1. SnPtS2Te2 (P2/m), -3.6% uniaxial strain along [100]: r2SCAN+D3(BJ) min. optical phonon freq. at Γ (imag. as negative) 81.26 cm^-1
2. NbV9O10 (I41/a): r2SCAN+U calculated band-gap energy 1.62 eV
3. amorphous Ge47Sb9Se29Te15: r2SCAN with HSE06's shift (remark: a learned potential made the glass) index of refraction at 1550 nm 4.211
4. Zr3SSe5 (P31m), sheet, 1 layer: r2SCAN+D3(BJ) surface EA 5.15 eV
5. SrNi6Ga4 (P-6m2): r²SCAN plasma energy 3.45 eV, RMS Fermi velocity 3.32 ×10⁵ m/s, ρ_0λ product 16.4 ×10⁻¹⁶ Ω m², ħω_p,min 3.15 eV, largest principal plasma frequency 3.59 eV, figure of merit ρλ along the optimal transport axis 16.1 ×10⁻¹⁶ Ω m²
6. CaIr2SiAs (P4/nmm): r²SCAN elastic shear modulus 48.8 GPa, Young's modulus of elasticity 133 GPa, Poisson's ratio 0.36, crystal density 10.1 g/cm³, inverse volume compressibility 159 GPa, universal anisotropy index A^U 0.47
7. Ca2Pt4AgGe3 (P-4m2): r²SCAN ε_2 at 3 eV excluding the intraband (Drude) term 8.6, ε_2 at 5 eV excluding the intraband (Drude) term 5.8
8. MgFeRh2 (P4/mmm): r²SCAN average partial charge on magnesium by Bader partitioning 1.58 e, average partial charge on iron by Bader partitioning 0.70 e, average partial charge on rhodium by Bader partitioning -1.14 e
9. Mg2Cd2SSe2Te (Amm2): PBEsol+D3 calculated band-gap energy 1.11 eV
10. half-Heusler NdPdBi: HSE (remark: 4f levels left out) calculated band-gap energy 0.34 eV
11. Ba2(C3O3N3)(OCN) (P-1): r²SCAN Fröhlich coupling constant α for electrons 5.72, hole Fröhlich coupling constant 18.5, average longitudinal optical (LO) phonon energy 36 meV
12. BaAlF6 (R-3m): r²SCAN d(log moment)/d(log volume) 0.07, inverse volume compressibility 61.3 GPa
13. rutile (titanium(IV) oxide), vacancy–F defect pair (Vac(Ti)–F(O)): HSE (remark: sensitive to the host's soft mode; F_O–v_Ti can rearrange into a lower defect) association energy for (F(O)-Vac(Ti))^3- from F(O)^+ + Vac(Ti)^4- (positive if bound) 0.34 eV
14. HfWCu4 (F-43m): r²SCAN formation energy from the elements 0.14 eV per atom
15. CaLaMo2O6 (Pm): r2SCAN+U shifted to the HSE06 gap n_∞ 2.39, ε_∞ 5.73, long-wavelength birefringence 0.342, double refraction for 589 nm light 1.341, direct optical absorption onset E_onset at 1 μm⁻¹ 1.45 eV, calculated energy difference ΔE (absorption onset minus band gap) 0.13 eV
16. zincblende gallium bismide: r²SCAN crystal density 7.22 g/cm³, energy relative to competing phases -25 meV atom⁻¹, cohesive energy E_c 2.59 eV per atom, electronic DOS g(E_F) 0.05 per eV per atom